CeY2In3Te6 (C2/m)
functional: r2SCAN+rVV10
magnetisation: 0.028 T

BaSr$_2$PtO$_6$ (P2$_1$/c, monoclinic)
functional: r2SCAN
magnetisation: 0.15 T
spin polarisation at Fermi level: -100 %

Sc$_6$CSe$_2$ (P2$_1$/c, monoclinic)
functional: r2SCAN
magnetisation: 0.043 T
spin polarisation at Fermi level: 5 %

CaCu$_3$Fe$_2$Sb$_2$O$_{12}$ (Pn$\bar{3}$, cubic)
functional: r2SCAN+U
magnetisation: 0.39 T

Ca$_8$GaGe$_2$ (C2/m, monoclinic)
functional: r2SCAN
magnetisation: 0.023 T
spin polarisation at Fermi level: 57 %

TiCoPdSn (I-4m2)
functional: r2SCAN
magnetisation: 0.23 T
spin polarisation at Fermi level: -37 %

V12ZnAl3 (Pmmm)
functional: r2SCAN
magnetisation: 0.41 T
spin polarisation at Fermi level: -28 %

Ce$_3$BiO$_4$Cl$_4$ (Pmm2, orthorhombic)
functional: r2SCAN+U
magnetisation: 0.15 T

Y$_{14}$Ge$_4$O$_{29}$F$_5$ (P1, triclinic)
functional: r2SCAN
magnetisation: 0.080 T

Co5Ge (Cmmm)
functional: r2SCAN
magnetisation: 1.46 T
spin polarisation at Fermi level: -44 %

ScHfFe$_4$ (F$\bar{4}$3m, cubic)
functional: r2SCAN
magnetisation: 0.94 T
spin polarisation at Fermi level: -1 %

HfZrPtCu (Amm2, orthorhombic)
functional: r2SCAN
magnetisation: 0.046 T
spin polarisation at Fermi level: 15 %

Ba$_5$Ni (Cm, monoclinic)
functional: r2SCAN
magnetisation: 0.00 T
spin polarisation at Fermi level: 1 %

LaNb2Co9 (R-3m)
functional: r2SCAN
magnetisation: 1.00 T
spin polarisation at Fermi level: -48 %

Ti$_5$CoRh$_4$ (P4/mmm, tetragonal)
functional: r2SCAN
magnetisation: 0.16 T
spin polarisation at Fermi level: 23 %

CuZnFe$_4$O$_8$ (R3m, rhombohedral)
functional: r2SCAN+U
magnetisation: 0.86 T
lab value: Cu0.5Zn0.5Fe2O4 (alloy, Fd-3m): saturation moment per atom = 0.671 μB

ZrWAl (R$\bar{3}$m, rhombohedral)
functional: r2SCAN
magnetisation: 0.057 T
spin polarisation at Fermi level: -25 %

Rb$_4$(O$_2$)$_3$ (P1, triclinic)
functional: r2SCAN
magnetisation: 0.12 T
spin polarisation at Fermi level: -100 %

KCeCuTe$_4$ (P4/nmm, tetragonal)
functional: r2SCAN+rVV10
magnetisation: 0.052 T
spin polarisation at Fermi level: 10 %

CrPt$_{12}$Sn$_3$ (P4/mmm, tetragonal)
functional: r2SCAN
magnetisation: 0.15 T
spin polarisation at Fermi level: 51 %

Sc$_3$PaS$_6$ (P2$_1$/m, monoclinic)
functional: r2SCAN
magnetisation: 0.082 T
spin polarisation at Fermi level: 53 %

MnNi$_5$ (P$\bar{6}$2m, hexagonal)
functional: r2SCAN
magnetisation: 1.23 T
spin polarisation at Fermi level: -67 %

V$_4$FeRh$_4$ (I4/mmm, tetragonal)
functional: r2SCAN
magnetisation: 0.074 T
spin polarisation at Fermi level: 60 %

Fe$_{21}$Al$_2$B$_6$ (Fm$\bar{3}$m, cubic)
functional: r2SCAN
magnetisation: 1.91 T
spin polarisation at Fermi level: -28 %

Y$_6$MnGa$_2$ (P$\bar{6}$2m, hexagonal)
functional: r2SCAN
magnetisation: 0.018 T
spin polarisation at Fermi level: -54 %

Zn3Fe8GaO16 (Pm)
functional: r2SCAN+U
magnetisation: 0.039 T

La$_3$PdGe$_2$ (Pnma, orthorhombic)
functional: r2SCAN
magnetisation: 0.068 T
spin polarisation at Fermi level: 73 %

EuAlSn (P6$_3$/mmc, hexagonal)
functional: r2SCAN
magnetisation: 1.02 T
spin polarisation at Fermi level: 67 %

LiCr$_2$S$_4$ (Fd$\bar{3}$m, cubic)
functional: r2SCAN
magnetisation: 0.47 T
spin polarisation at Fermi level: 91 %

Sc$_5$Pt$_3$ (P4/ncc, tetragonal)
functional: r2SCAN
magnetisation: 0.022 T
spin polarisation at Fermi level: -2 %

Mn3VSb2(PO4)6 (R3)
functional: r2SCAN+U
magnetisation: 0.050 T

TiVMn (Imma, orthorhombic)
functional: r2SCAN
magnetisation: 0.072 T
spin polarisation at Fermi level: 46 %